formula, symmetry, functional, result
In, Cmce, GGA-PBEsol, volume of the conventional unit cell (8 atoms) 226.6 Å³
Pt2Sb, Pnma, r²SCAN, volume of the conventional unit cell (Z = 4) 217.2 Å³
rhombohedral bismuth trisulfide, #148, r²SCAN, volume of the conventional unit cell (hexagonal axes) 883.0 Å³; number of atoms in the cell 30
Hg3Zn2Te5, Imm2, Stillinger-Weber (force field), volume of the conventional unit cell 629.1 Å³; number of formula units Z 2
monoclinic Na2O9S2V, #9, r²SCAN+U+rVV10, volume of the conventional unit cell (Z = 4) 724.6 Å³
ScIn3GaN5, R3m, HISS, volume of the conventional unit cell (hexagonal axes) 424.6 Å³; number of atoms in the cell 30
triclinic Li5Mn9O20Ti, #2, r²SCAN+U, volume of the conventional unit cell (Z = 2) 712.6 Å³
Ga3P2As, Imm2, GGA-PBEsol, volume of the conventional unit cell (12 atoms) 250.9 Å³; volume per atom 20.91 Å³
monoclinic S5TeW3, #8, PET-OMat-S+D3(BJ) (machine-learned potential), volume of the conventional unit cell (Z = 2) 342.2 Å³
Al2O4Zn spinel, #227, rigid-ion Morse (force field), volume of the conventional unit cell 522.0 Å³; number of formula units Z 8
tetragonal Ag5In4PdSc2, #107, GGA-PBEsol, volume of the conventional unit cell (Z = 2) 459.8 Å³
monoclinic Cl4Fr3Tl, #13, r²SCAN+rVV10, volume of the conventional unit cell (16 atoms) 654.6 Å³